DFT results

r²SCAN predicts that Ag3PO4 [R3c, no. 161] has a vibrational Helmholtz energy A_vib at 50 K of 62 meV per atom, a vibrational Helmholtz energy A_vib at 100 K of 57 meV per atom, a vibrational Helmholtz energy A_vib at 200 K of 38 meV per atom, a vibrational Helmholtz energy A_vib at 298 K of 11 meV per atom, a vibrational Helmholtz energy A_vib at 600 K of -109 meV per atom and a vibrational Helmholtz energy A_vib at 1000 K of -321 meV per atom.
r²SCAN predicts that CsCl-type FeSi has a vibrational Helmholtz energy A_vib at 50 K of 58 meV per atom, a vibrational Helmholtz energy A_vib at 100 K of 58 meV per atom, a vibrational Helmholtz energy A_vib at 200 K of 51 meV per atom, a vibrational Helmholtz energy A_vib at 298 K of 36 meV per atom, a vibrational Helmholtz energy A_vib at 600 K of -47 meV per atom and a vibrational Helmholtz energy A_vib at 1000 K of -215 meV per atom.
r²SCAN gives Ba6Sc2W3O18 [R-3m] a vibrational Helmholtz energy A_vib at 50 K of 58 meV per atom, a vibrational Helmholtz energy A_vib at 100 K of 56 meV per atom, a vibrational Helmholtz energy A_vib at 200 K of 44 meV per atom, a vibrational Helmholtz energy A_vib at 298 K of 24 meV per atom, a vibrational Helmholtz energy A_vib at 600 K of -75 meV per atom and a vibrational Helmholtz energy A_vib at 1000 K of -263 meV per atom.
r²SCAN+rVV10 gives TbFe(CN)6·4H2O [Cmcm] a vibrational Helmholtz energy A_vib at 50 K of 163 meV per atom, a vibrational Helmholtz energy A_vib at 100 K of 162 meV per atom, a vibrational Helmholtz energy A_vib at 200 K of 153 meV per atom, a vibrational Helmholtz energy A_vib at 298 K of 139 meV per atom, a vibrational Helmholtz energy A_vib at 600 K of 67 meV per atom and a vibrational Helmholtz energy A_vib at 1000 K of -74 meV per atom.
r²SCAN+rVV10 predicts that cubic Na3Sb [Fm-3m, no. 225] has a vibrational Helmholtz energy A_vib at 50 K of 21 meV per atom, a vibrational Helmholtz energy A_vib at 100 K of 15 meV per atom, a vibrational Helmholtz energy A_vib at 200 K of -12 meV per atom, a vibrational Helmholtz energy A_vib at 298 K of -50 meV per atom, a vibrational Helmholtz energy A_vib at 600 K of -211 meV per atom and a vibrational Helmholtz energy A_vib at 1000 K of -484 meV per atom.
r²SCAN predicts that Hg2Sb2O7 [Fd-3m] has a vibrational Helmholtz energy A_vib at 50 K of 62 meV per atom, a vibrational Helmholtz energy A_vib at 100 K of 60 meV per atom, a vibrational Helmholtz energy A_vib at 200 K of 48 meV per atom, a vibrational Helmholtz energy A_vib at 298 K of 29 meV per atom, a vibrational Helmholtz energy A_vib at 600 K of -67 meV per atom and a vibrational Helmholtz energy A_vib at 1000 K of -250 meV per atom.
r²SCAN gives SrZn(SeO4)2 [R-3, no. 148] a vibrational Helmholtz energy A_vib at 50 K of 69 meV per atom, a vibrational Helmholtz energy A_vib at 100 K of 67 meV per atom, a vibrational Helmholtz energy A_vib at 200 K of 55 meV per atom, a vibrational Helmholtz energy A_vib at 298 K of 35 meV per atom, a vibrational Helmholtz energy A_vib at 600 K of -60 meV per atom and a vibrational Helmholtz energy A_vib at 1000 K of -240 meV per atom.
r²SCAN gives BaGe(BO3)2 [R-3, no. 148] a vibrational Helmholtz energy A_vib at 50 K of 98 meV per atom, a vibrational Helmholtz energy A_vib at 100 K of 97 meV per atom, a vibrational Helmholtz energy A_vib at 200 K of 89 meV per atom, a vibrational Helmholtz energy A_vib at 298 K of 75 meV per atom, a vibrational Helmholtz energy A_vib at 600 K of 4 meV per atom and a vibrational Helmholtz energy A_vib at 1000 K of -142 meV per atom.
r²SCAN predicts that CsCl-type NiSi has a vibrational Helmholtz energy A_vib at 50 K of 38 meV per atom, a vibrational Helmholtz energy A_vib at 100 K of 35 meV per atom, a vibrational Helmholtz energy A_vib at 200 K of 20 meV per atom, a vibrational Helmholtz energy A_vib at 298 K of -6 meV per atom, a vibrational Helmholtz energy A_vib at 600 K of -126 meV per atom and a vibrational Helmholtz energy A_vib at 1000 K of -343 meV per atom.
r²SCAN predicts that Be2TeS [I-42d] has a vibrational Helmholtz energy A_vib at 50 K of 62 meV per atom, a vibrational Helmholtz energy A_vib at 100 K of 60 meV per atom, a vibrational Helmholtz energy A_vib at 200 K of 50 meV per atom, a vibrational Helmholtz energy A_vib at 298 K of 33 meV per atom, a vibrational Helmholtz energy A_vib at 600 K of -58 meV per atom and a vibrational Helmholtz energy A_vib at 1000 K of -234 meV per atom.
r²SCAN predicts that LaNi2As2 [P4/nmm, no. 129] has a vibrational Helmholtz energy A_vib at 50 K of 28 meV per atom, a vibrational Helmholtz energy A_vib at 100 K of 24 meV per atom, a vibrational Helmholtz energy A_vib at 200 K of 3 meV per atom, a vibrational Helmholtz energy A_vib at 298 K of -28 meV per atom, a vibrational Helmholtz energy A_vib at 600 K of -168 meV per atom and a vibrational Helmholtz energy A_vib at 1000 K of -414 meV per atom.
r²SCAN gives LiMnAs [P4/nmm, no. 129] a vibrational Helmholtz energy A_vib at 50 K of 38 meV per atom, a vibrational Helmholtz energy A_vib at 100 K of 36 meV per atom, a vibrational Helmholtz energy A_vib at 200 K of 21 meV per atom, a vibrational Helmholtz energy A_vib at 298 K of -4 meV per atom, a vibrational Helmholtz energy A_vib at 600 K of -123 meV per atom and a vibrational Helmholtz energy A_vib at 1000 K of -338 meV per atom.